DFT results

Task: estimate the TASK result for the (001) facet of TiTaSn (I4/mmm) (thickness t = 7.3 Å).
Answer: vacuum work function 3.75 eV

Task: estimate the r2SCAN result for CaZnAsF (P4/nmm).
Answer: √⟨u_c²⟩ of Ca at 298 K 0.106 Å, square root of the mean-square displacement (MSD) of Ca along an axis normal to c at 298 K 0.098 Å, √⟨u_c²⟩ of Zn at 298 K 0.118 Å, square root of the mean-square displacement (MSD) of Zn along an axis normal to c at 298 K 0.100 Å, √⟨u_c²⟩ of As at 298 K 0.094 Å and square root of the mean-square displacement (MSD) of As along an axis normal to c at 298 K 0.092 Å